Simulation summary

We ran r²SCAN with HSE06 band edges on F at the O position (F_O) in Li₂(OH)I [Pnma, #62] and found that its charge-state transition level (-/+) referenced to the VBM is 2.77 eV and its charge-state transition level (-/+) under the CBM is 2.69 eV.

We ran DFT (r2SCAN) on a (001)-oriented surface of Sc₅GeSe₅ [C2/m, #12] (outermost layer a half-occupied layer of Se, subsurface ScSe) and found that its surface energy σ is 0.72 J/m2.

When WMoSe₂S₂ [P3̄m1, #164] (for T = 600 K) is calculated with r²SCAN+rVV10, the median group speed of heat-carrying modes in the direction of poorest heat conduction is 1.4 km s⁻¹ and the median lifetime of heat-carrying phonons along the direction of lowest thermal conductivity is 67 ps.

When Zr₂CrIr₂CuAl₂ [P4̄m2, #115] is calculated with r²SCAN+rVV10, the N(E) within ~0.4 eV of E_F is 0.301 states/eV per atom, the spin polarization near the Fermi level is 50.04 % and the maximum site-projected spin moment is 3.315 Bohr magnetons.